* Ag2 Ba1 Ga2 (P4/nmm): r2SCAN nearest neighbours (Ag–Ga) 2.66 Å, nearest neighbours (Ba–Ga) 3.52 Å
* B2 O6 Rb3 Sc1 (P-3m1): r2SCAN nearest neighbours (B–O) 1.39 Å, nearest neighbours (Sc–O) 2.15 Å, nearest neighbours (Rb–O) 2.79 Å
* Cm<sub>4</sub>SiS<sub>3</sub> (I4/mmm): r2SCAN nearest neighbours (Cm–Si) 2.85 Å, nearest neighbours (Cm–S) 2.86 Å
* Mn2 Se4 Tl2 Zr1 (C2/m): r2SCAN nearest neighbours (Mn–Se) 2.46 Å, nearest neighbours (Zr–Se) 2.79 Å, nearest neighbours (Tl–Se) 3.38 Å